Computed values

r2SCAN with HSE06 band edges gives the point defect Co_Hf in Hf3N4 (hafnium(IV) nitride) (space group C2/m) (Wyck. 4i, x/a = 0.23, y/b = 0, z/c = 0.73) (remark: further charges may be stable) a ZPL position for electron capture by a center of charge 0 of 1.02 eV, a relaxation energy for electron capture in charge state 0 of 0.42 eV, a mean energy of the phonons coupled to electron capture by a center of charge 0 of 60 meV, a Huang–Rhys factor S (lower bound, electron capture, q = 0) of 6.9, a classical NMP barrier (e⁻ capture, initial charge state 0) of 0.22 eV and a PL peak position for radiative electron capture by the 0 charge state of 0.60 eV.